compound  space group  theory  result
InAlO<sub>3</sub>  R3, #146  DFT-PBE  cell volume (hexagonal axes, Z = 6) 350.9 Å³; volume per atom 11.70 Å³
MgIn<sub>2</sub>S<sub>4</sub>  Fd-3m, #227  HSEsol  unit cell volume (56 atoms) 1226 Å³
stannite CuZn<sub>2</sub>GaS<sub>4</sub>  -  r2SCAN+rVV10  cell volume 301.6 Å³; number of atoms in the cell 16
Hf<sub>2</sub>Ta<sub>2</sub>C<sub>3</sub>  C2/m, #12  DFT (r2SCAN)  unit cell volume (Z = 2) 185.9 Å³
Mg<sub>3</sub>ZnO<sub>4</sub>  Pm-3m, #221  DFT-PBE  volume of the conventional unit cell 78.18 Å³; number of formula units Z 1
TaAu<sub>5</sub>  P-62m, #189  DFT (r2SCAN)  volume of the unit cell 104.2 Å³; number of formula units Z 1; volume per atom 17.36 Å³
alpha-Sn  -  optB88-vdW  cell volume (8 atoms) 298.6 Å³
Ni<sub>2</sub>GeTe<sub>5</sub>  R-3m, #166  r2SCAN+rVV10  unit-cell volume (hexagonal axes) 1142 Å³; number of atoms in the cell 48; volume per atom 23.80 Å³
Ta  Fd-3m  SevenNet-l3i5 (machine-learned potential)  cell volume 452.7 Å³; number of atoms in the cell 24
Mg<sub>6</sub>In<sub>2</sub>N  P4/mmm, #123  DFT (r2SCAN)  conventional cell volume 170.5 Å³; number of atoms in the cell 9; volume per atom 18.94 Å³
MgZr<sub>2</sub>Sn  I4/mmm, #139  r2SCAN-L  conventional cell volume 173.1 Å³; number of formula units Z 2
Hf<sub>2</sub>Ta<sub>3</sub>Si<sub>4</sub>  P2<sub>1</sub>/c, #14  DFT (r2SCAN)  unit-cell volume 292.3 Å³; number of atoms in the cell 18; volume per atom 16.24 Å³
TiMoSe2Te2  P3m1  r2SCAN+rVV10  cell volume V 144.4 Å³; number of formula units Z 1
ZrRuFeSn  P-43m, #215  SevenNet-l3i5 (machine-learned potential)  unit cell volume (Z = 4) 263.7 Å³; volume per atom 16.48 Å³
ScInN<sub>2</sub>  P3m1, #156  MACE-MPA-0 (machine-learned potential)  conventional cell volume (4 atoms) 60.92 Å³
CdPt<sub>3</sub>O<sub>6</sub>  Cmmm, #65  DFT (r2SCAN)  unit cell volume (20 atoms) 234.8 Å³
MgCuZnO<sub>3</sub>  P3m1, #156  PET-OMat-S (machine-learned potential)  unit cell volume (6 atoms) 72.60 Å³
CaVI<sub>4</sub>  P2/m, #10  r2SCAN+D3(BJ)  unit cell volume (6 atoms) 217.0 Å³
HfWO<sub>4</sub>  I-4m2, #119  DFT-PBE  unit cell volume 153.3 Å³; number of formula units Z 2
ZnIr<sub>2</sub>Ge  Fm-3m, #225  WC  unit cell volume (Z = 4) 220.4 Å³; volume per atom 13.78 Å³
Y<sub>3</sub>AgCuAuTe<sub>6</sub>  P3, #143  hybrid DFT (HSE06)  conventional cell volume 364.9 Å³; number of formula units Z 1
PbMn<sub>19</sub>O<sub>20</sub>  I-4, #82  r2SCAN+U  unit cell volume 1081 Å³; number of atoms in the cell 80
Li<sub>2</sub>SnCl<sub>6</sub>  P-31m, #162  r2SCAN+rVV10  conventional cell volume 201.3 Å³; number of formula units Z 1; volume per atom 22.37 Å³
InAlAsSb  Pmm2, #25  SCAN+rVV10  unit cell volume 225.3 Å³; number of formula units Z 2